* SrFePu2N4 (Cmcm): DFT (r2SCAN) cell volume V 476.5 Å³, number of formula units Z 4, volume per atom 14.89 Å³
* orthorhombic SnSiO4 (C2221): DFT (PBEsol) volume of the conventional unit cell 391.8 Å³, number of formula units Z 4
* CaF2 (Pnma): DFT (PBEsol) unit-cell volume 146.0 Å³, number of formula units Z 4, volume per atom 12.17 Å³
* monoclinic Bi3LaO8 (Cm): MACE-MPA-0 (machine-learned potential) unit cell volume (24 atoms) 371.5 Å³
* rhombohedral Ga5PN3Sb (R3m): DFT (PBEsol) unit cell volume (hexagonal axes) 473.5 Å³, number of atoms in the cell 30
* monoclinic NbTaV2C4 (C2/m): PET-OMat-S (machine-learned potential) volume of the unit cell (16 atoms) 163.5 Å³, volume per atom 10.22 Å³
* rock-salt neodymium nitride: LAK volume of the unit cell (8 atoms) 141.1 Å³
* cubic Mg4TeSe3 (Pm-3m): DFT (r2SCAN) cell volume (8 atoms) 176.3 Å³, volume per atom 22.04 Å³
* cubic Pd3Mg3P4 (P-43m): DFT-LDA unit-cell volume 182.3 Å³, number of atoms in the cell 10
* tetragonal strontium titanate (SrTiO3) (P4mm): DFT (PBEsol) conventional cell volume 59.31 Å³, number of formula units Z 1, volume per atom 11.86 Å³
* cubic germanium tetrafluoride (GeF4) (I-43m): HSE06+D3 (remark: doubtful: two programs disagree under rVV10) cell volume V (10 atoms) 164.2 Å³
* orthorhombic AlScYN3 (Imm2): DFT (PBE) unit cell volume (12 atoms) 141.1 Å³
* orthorhombic Mo5V6Ti (Cmmm): r²SCAN+SOC volume of the conventional unit cell (Z = 2) 345.4 Å³
* AgZnInTe3 (C2221): r²SCAN+rVV10 volume of the unit cell 757.4 Å³, number of atoms in the cell 24
* cubic B4SbAs3 (P-43m): SCAN+rVV10 unit cell volume (8 atoms) 117.5 Å³
* B2 ruthenium aluminide (Pm-3m): revPBE volume of the conventional unit cell 27.56 Å³, number of formula units Z 1
* orthorhombic YNa2F5 (Cmcm): DFT (r2SCAN) unit cell volume 422.7 Å³, number of atoms in the cell 32, volume per atom 13.21 Å³
* orthorhombic NiB3 (Pnma): DFT (r2SCAN) cell volume (Z = 4) 122.9 Å³
* orthorhombic Ga4InP5 (Imm2): DFT (PBE) conventional cell volume 437.6 Å³, number of atoms in the cell 20, volume per atom 21.88 Å³
* tetragonal Al3Rh2Nb (P4/mmm): PET-MAD-S 1.6 (machine-learned potential) unit cell volume (6 atoms) 86.55 Å³, volume per atom 14.43 Å³
* tetragonal Cu4Ni2Ca (I4/mmm): r²SCAN+rVV10 unit cell volume (14 atoms) 183.5 Å³, volume per atom 13.11 Å³
* CsTcH8 (P-62m): DFT (r2SCAN) conventional cell volume 366.3 Å³, number of atoms in the cell 30
* tetragonal PtRh2MgB (P4/mmm): SevenNet-l3i5 (machine-learned potential) volume of the unit cell (Z = 1) 70.94 Å³
* BaTaAg (P63/mmc): DFT (r2SCAN) unit cell volume 189.5 Å³, number of formula units Z 2, volume per atom 31.59 Å³
* orthorhombic calcium zirconate (CaZrO3) (Cmcm): r²SCAN+D3(BJ) unit cell volume 249.9 Å³, number of atoms in the cell 20, volume per atom 12.50 Å³
* trigonal TiCu2F6 (P-31m): hybrid DFT (HSE06) conventional cell volume 111.7 Å³, number of formula units Z 1, volume per atom 12.41 Å³
* VRe (Imma): SOGGA cell volume (Z = 4) 108.3 Å³
* triclinic C16N8H48Br3Cl (P1): DFT (r2SCAN) unit-cell volume 687.7 Å³, number of atoms in the cell 76
* tetragonal Zn2RuY (I4/mmm): DFT (PBEsol) unit-cell volume 130.6 Å³, number of formula units Z 2
* monoclinic Ni3PdSi4 (Pm): PET-OMat-S (machine-learned potential) volume of the conventional unit cell (Z = 1) 102.9 Å³, volume per atom 12.87 Å³
* cubic WZr3C4 (Pm-3m): DFT (r2SCAN) cell volume V 97.60 Å³, number of atoms in the cell 8
* trigonal Al2AsSb (P3m1): SCAN volume of the conventional unit cell (4 atoms) 103.6 Å³, volume per atom 25.89 Å³